Computed values

- MgTi3O6 [Ia-3], bands: r2scan, kelvin: 600: r2SCAN+DMFT on the frontier bands at 600 K instantaneous m_loc along one axis (DMFT, frontier bands) 0.81 Bohr magnetons
- tetragonal HfNb3Mo2 [P4/mmm, #123]: r2SCAN σ_abs/V for a small spherical nanoparticle in water at λ = 400–700 nm 11 μm²/μm³, σ_abs/V for a small spherical nanoparticle in water at λ = 700–1350 nm 3.9 μm²/μm³